monoclinic Ag3SbS3 (No. 14) / r²SCAN / electron mass (along b): 0.47 m_e / electron mass (at 4° from the normal to the bc plane): 0.55 m_e / electron mass (at 4° from c): 1.1 m_e
orthorhombic BaSr2H6 (No. 71) / r²SCAN / electron mass (along c): 0.50 m_e / electron mass (along a): 0.51 m_e / electron mass (along b): 0.62 m_e
monoclinic CH3O3 (No. 14) / r2SCAN+rVV10 / electron mass (along b): 1.9 m_e / electron mass (along c): 10 m_e / electron mass (normal to the bc plane): 27 m_e
rhombohedral Rb3K2AuSb2 (No. 166) / r2SCAN+rVV10 / electron mass (in the ab plane): 0.25 m_e / electron mass (along c): 0.19 m_e
Zr(SeO3)2 (P-3m1) / r2SCAN+rVV10 / electron mass (in the ab plane): 1.0 m_e / electron mass (along c): 1.4 m_e
orthorhombic K2AgAlAs2 (No. 72) / r2SCAN+rVV10 / electron mass (along c): 0.14 m_e / electron mass (along b): 0.17 m_e / electron mass (along a): 0.20 m_e
monoclinic CuZn(OH)3Cl (No. 11) / r2SCAN+rVV10 / electron mass (along b): 4.0 m_e / electron mass (at 20° from the normal to the bc plane): 48 m_e
C18H22N4O6 (P-1) / r2SCAN+rVV10 / electron mass (at 6° from b): 1.1 m_e / electron mass (at 6° from the normal to the bc plane): 7.5 m_e
orthorhombic K2SrBr4 (No. 55) / r2SCAN+rVV10 / electron mass (along c): 0.37 m_e / electron mass (along a): 0.40 m_e / electron mass (along b): 0.43 m_e
Ba7Ir(BO3)6 (R-3) / r²SCAN / electron mass (in the ab plane): 26 m_e / electron mass (along c): 39 m_e
monoclinic LaTiO3Br (No. 12) / r²SCAN / electron mass (along b): 3.8 m_e / electron mass (at 2° from a): 24 m_e
rhombohedral BaBe2SnCl8 (No. 148) / r2SCAN+rVV10 / electron mass (in the ab plane): 2.1 m_e / electron mass (along c): 1.4 m_e
orthorhombic CaMn2O2(PO4)2 (No. 70) / r2SCAN+U / electron mass (along c): 1.2 m_e / electron mass (along a): 1.3 m_e / electron mass (along b): 1.8 m_e
monoclinic RbCoRhCl6 (No. 5) / r2SCAN+U+rVV10 / electron mass (along [101]): 8.7 m_e / electron mass (at 11° from [10−1]): 9.4 m_e / electron mass (along b): 12 m_e
trigonal MgGeF6 (No. 149) / r²SCAN / electron mass (in the ab plane): 0.65 m_e / electron mass (along c): 0.60 m_e
monoclinic CaMnP4O12 (No. 15) / r2SCAN+U / electron mass (at 3° from [101]): 0.52 m_e / electron mass (along b): 0.54 m_e / electron mass (at 10° from [10−1]): 0.57 m_e
Na3HF2 (Immm) / r²SCAN / electron mass (along c): 0.72 m_e / electron mass (along a): 0.73 m_e / electron mass (along b): 0.74 m_e
rhombohedral CsAtO3 (No. 160) / r²SCAN / electron mass (in the ab plane): 0.54 m_e / electron mass (along c): 0.44 m_e
tetragonal FrTcO4 (No. 141) / r²SCAN / electron mass (in the ab plane): 2.7 m_e / electron mass (along c): 6.7 m_e
monoclinic Zn3Mn3O8 (No. 12) / r2SCAN+U / electron mass (along b): 0.88 m_e / electron mass (at 6° from c): 0.89 m_e / electron mass (at 6° from the normal to the bc plane): 1.1 m_e
monoclinic NaCaTiTaO6 (No. 7) / r²SCAN / electron mass (normal to the ab plane): 0.54 m_e / electron mass (along b): 1.2 m_e / electron mass (along a): 1.2 m_e
monoclinic Rb2Na2ThS4 (No. 12) / r2SCAN+rVV10 / electron mass (along b): 0.67 m_e / electron mass (along c): 0.79 m_e
orthorhombic C2H6AlF4N5 (No. 43) / r2SCAN+rVV10 / electron mass (along a): 3.5 m_e / electron mass (along c): 23 m_e
Bi2Sn2O7 (Cc) / r²SCAN / electron mass (at 10° from the normal to the bc plane): 0.42 m_e / electron mass (along b): 0.44 m_e / electron mass (at 10° from c): 0.46 m_e
monoclinic Na2Cr(CO3)(PO4) (No. 11) / r2SCAN+U / electron mass (along b): 2.0 m_e
Ba5Sb2OS (P4/mmm) / r2SCAN+rVV10 / electron mass (in the ab plane): 0.22 m_e / electron mass (along c): 0.99 m_e
monoclinic K3Y2BiS6 (No. 12) / r2SCAN+rVV10 / electron mass (at 15° from the normal to the ab plane): 0.67 m_e / electron mass (along b): 0.80 m_e / electron mass (at 15° from a): 0.88 m_e
monoclinic Li3FeH7 (No. 8) / r²SCAN / electron mass (at 10° from the normal to the ab plane): 0.89 m_e / electron mass (at 10° from a): 1.8 m_e / electron mass (along b): 3.1 m_e
rhombohedral InV9S12 (No. 148) / r²SCAN / electron mass (in the ab plane): 6.3 m_e / electron mass (along c): 6.3 m_e
Li2HgSI2 (Cmc21) / r2SCAN+rVV10 / electron mass (along c): 0.64 m_e / electron mass (along b): 0.69 m_e / electron mass (along a): 1.3 m_e
triclinic P4S10 (No. 2) / r2SCAN+rVV10 / electron mass (at 28° from the normal to the ab plane): 1.6 m_e / electron mass (at 22° from the normal to the ac plane): 3.2 m_e / electron mass (at 15° from a): 3.5 m_e
trigonal RaMgCr2O8 (No. 164) / r²SCAN / electron mass (in the ab plane): 5.1 m_e / electron mass (along c): 7.5 m_e